Calculations on gallium arsenate (C2221, No. 20) with r2SCAN + spin-orbit coupling yield a spin-splitting energy ΔE (VB) of 0.00 meV and a conduction band spin-splitting energy of 0.00 meV.

With r2SCAN + spin-orbit coupling, we obtain for Cs2PdF6 (Fm-3m, No. 225) a spin-orbit split-off energy of 0.11 eV, a spin-splitting energy ΔE (VB) of 0.00 meV, a valence-band spin-splitting constant of 0.00 eV Å, a conduction band spin-splitting energy of 0.00 meV and a spin-splitting parameter α of the conduction band of 0.00 eV Å.

With r2SCAN, we obtain for Ca2AgAl (P4/mmm, No. 123) an electric field gradient (EFG) Vzz at aluminum nuclei of 0.79 ×10²¹ V/m², an EFG asymmetry parameter η at the Al site of 0.00, a magnitude of the Al quadrupole coupling constant of 2.80 MHz and a highest Al NQR frequency of 0.839 MHz.

Calculations on a (210)-oriented Mg2PtGa surface (F-43m, No. 216) with r2SCAN (remark: perhaps lowered by a distortion) yield a surface formation energy of 0.75 J/m2.